Simulation summary

LAK run on Al₃CuTi₂W₂ (space group No. 99) finished: unit cell volume = 124.3 Å³, number of atoms in the cell = 8, volume per atom = 15.54 Å³
PET-OMat-S (machine-learned potential) run on Al₆Fe₅ (space group No. 71) finished: unit cell volume (22 atoms) = 284.3 Å³
DFT-PBEsol run on MoGeSi (space group I4mm) finished: unit cell volume (Z = 2) = 84.41 Å³
DFT-r2SCAN run on V2RhAu (space group P4/mmm) finished: unit cell volume (4 atoms) = 57.80 Å³, volume per atom = 14.45 Å³
DFT-PBEsol run on Cu₆Co₃Ti₂Zr (space group No. 69) finished: unit cell volume (48 atoms) = 588.7 Å³, volume per atom = 12.26 Å³
r2SCAN+U run on Ce₂OCl₃ (space group No. 12) finished: unit cell volume = 607.0 Å³, number of atoms in the cell = 24
rSCAN run on HfTiO4 (space group I-4m2) finished: unit cell volume (12 atoms) = 151.3 Å³, volume per atom = 12.60 Å³
DFT (LDA) run on Sr₂SeH₂ (space group No. 164) finished: unit cell volume (5 atoms) = 105.6 Å³
DFT-r2SCAN run on tin ditelluride (space group No. 156) finished: unit cell volume = 298.1 Å³, number of atoms in the cell = 9, volume per atom = 33.12 Å³
DFT-PBE run on manganese selenide (space group No. 194) finished: unit cell volume (4 atoms) = 76.36 Å³, volume per atom = 19.09 Å³
DFT-r2SCAN run on HfCdLi₂F₈ (space group No. 82) finished: unit cell volume (24 atoms) = 269.8 Å³, volume per atom = 11.24 Å³
r2SCAN+U run on Na2MgNiF6 (space group P21/c) finished: unit cell volume = 224.2 Å³, number of formula units Z = 2, volume per atom = 11.21 Å³
DFT-r2SCAN run on PtScMg (space group No. 189) finished: unit cell volume (Z = 3) = 170.0 Å³
DFT-r2SCAN run on WTaCN (space group No. 174) finished: unit cell volume (Z = 3) = 136.2 Å³
r2SCAN+rVV10 run on Al₃VO₁₂H₁₂ (space group No. 148) finished: unit cell volume (hexagonal axes) = 584.6 Å³, number of formula units Z = 3
DFT-r2SCAN run on GaIr₄La (space group No. 191) finished: unit cell volume = 212.5 Å³, number of formula units Z = 2